Cu5Si [Cm] by r2SCAN meta-GGA → imaginary part of the interband dielectric function at 3 eV 10, imaginary part of the interband dielectric function at 5 eV 6.8
SrLa2Ag3 [P4/mmm] by r2SCAN meta-GGA → Δ$_{SC}$ 0.15 meV, superconducting gap spread 26 %, London length λ$_{L}$ 58 nm, ξ 450 nm, Sommerfeld constant γ including the electron-phonon factor (1 + λ) 17 mJ/(K² mol of formula units), density of states at the Fermi level for both spins 0.77 per eV per atom
Ba2CrHO3 [Immm] by r2SCAN meta-GGA → ΔH$_{f}$ -2.29 eV/atom
Zr$_{3}$HfO$_{8}$ [No. 25] by DFT (PBEsol) → lowest zone-centre optic mode frequency (negative when imaginary) 86.23 1/cm, average electronic part of the relative permittivity 5.480, isotropically averaged refractive index n(λ → ∞) 2.341